formula & space group & method & R(450 nm) [%] & R(550 nm) [%] & R(633 nm) [%] & R(650 nm) [%] \\
\hline
PdSnSe & Pca2$_1$, #29 & r²SCAN & 55 & 55 & 57 & 56 \\
Y$_4$SbTe$_3$ & Cmmm, #65 & r²SCAN+rVV10 & 25 & 18 & 14 & 14 \\
rock-salt LuBi & Fm-3m & r²SCAN+rVV10 & 42 & 43 & 43 & 43 \\
Y$_2$PdAl & P4/mmm, #123 & r²SCAN & 40 & 47 & 49 & 49 \\
LuCoGe$_2$ & Cmcm, #63 & r²SCAN & 41 & 38 & 42 & 43 \\
Cu$_2$BS$_3$ & Cmc2$_1$, #36 & r²SCAN & 15 & 13 & 7 & 6 \\
Ti$_2$CrIn & P4/mmm, #123 & r²SCAN & 54 & 55 & 52 & 51 \\
cubic Laves phase UMn$_2$ & - & r²SCAN & 58 & 60 & 64 & 66 \\